Calculations on Au3Mg4Ni (space group P4/mmm, no. 123) with r2SCAN yield an unscreened intraband plasma energy of 7.18 eV, a smallest eigenvalue of the unscreened plasma frequency tensor of 6.09 eV, an energy of the lowest-lying plasmon of 8.88 eV, a −Re(ε)/Im(ε) at a wavelength of 633 nm of 1.2, a fraction of incident sunlight absorbed by an opaque specimen of 19 % and a daylight transmittance of a 10 nm film of 22 %. With r2SCAN, we obtain for Ca9O2F14 (space group P-3) a bulk modulus divided by modulus of rigidity of 2.26, a speed of sound (longitudinal) of 6.54 km s⁻¹, a transverse speed of sound of 3.45 km s⁻¹, a v_m of 3.85 km s⁻¹, a Debye characteristic temperature of 470 K and a κ_min of 1.3 W/(m K). With r2SCAN+rVV10, we obtain for RbSSeTm (space group R3m, no. 160) a Tm–S nearest-neighbor distance of 2.73 Å, a Tm–Se nearest-neighbor distance of 2.82 Å and a Rb–S nearest-neighbor distance of 3.31 Å. Calculations on CoFe3Mn2Pt2 (space group Amm2, no. 38) with PBEsol yield a DOS near E_F (about ±0.2 eV) of 0.780 states/eV per atom, a spin polarisation near the Fermi level of -32.27 % and a maximum local spin moment of 3.295 μB. With r2SCAN+SOC, we obtain for TeZn (space group P6422, no. 181) (remark: The undoped crystal's own electrons and holes change the coefficient by 10 μV/K or more up to 10¹⁸ per cm³ at 900 K, and the second set's often at heavier doping and lower temperature too. Those values hang on the gap, and on giving electrons and holes the same relaxation time. r2SCAN usually makes a gap too narrow. HSE06 gives these bands a gap of 1.28 eV) an undoped conductivity σ along lattice vector a divided by scattering time τ at 600 K of 0.00035 ×10¹⁸ per Ω m s, an undoped conductivity σ along lattice vector a divided by scattering time τ at 900 K of 0.014 ×10¹⁸ per Ω m s, a c-axis electrical conductivity per relaxation time σ/τ of the undoped material at 600 K of 0.0014 ×10¹⁸ per Ω m s and a c-axis electrical conductivity per relaxation time σ/τ of the undoped material at 900 K of 0.051 ×10¹⁸ per Ω m s. Calculations on half-Heusler AsHfIr with r2SCAN yield a bulk modulus divided by modulus of rigidity of 2.67, a speed of sound (longitudinal) of 4.49 km s⁻¹, a transverse speed of sound of 2.24 km s⁻¹, a v_m of 2.52 km s⁻¹, a Debye characteristic temperature of 281 K and a κ_min of 0.70 W/(m K). With r2SCAN+U, we obtain for Sr2FeOsO6 (space group Fm-3m) an E_f of -2.3 eV atom⁻¹. Calculations on LaCoB3O7 (space group Cmme) (at 600 K) with r2SCAN+U yield a frequency ω at which the normalized cumulative κ_L reaches 50% of 110 cm^-1 and a frequency ω at which the normalized cumulative κ_L reaches 90% of 682 cm^-1. Calculations on Cu3Pt7 (space group C2/m, no. 12) with r2SCAN yield a Pt–Cu nearest-neighbor distance of 2.66 Å and a first-neighbor distance r(Pt–Pt) of 2.70 Å. Calculations on Br6GePbTl2 (space group P21/c, no. 14) with r2SCAN+rVV10 yield an occupation n_4s per Ge atom of 1.9, a normalized first moment of the occupied Ge 4s projected density of states about the VBM of -6.64 eV, an occupation n_4p per Ge atom of 1.6, an occupation n_4p per Br atom of 5.3 and a normalized first moment of the occupied Br 4p projected density of states about the VBM of -2.57 eV. With HSE06, we obtain for Sn3Si2GeN8 (space group Cm) (at 10 GPa) a computed E_g of 2.7 eV. With r2SCAN, we obtain for melt-quenched amorphous Co63Cr20Zr17 (at.%) (remark: a learned potential made the glass; this method failed its lab check) a lattice thermal conductivity at 300 K of 0.79 W/(m K).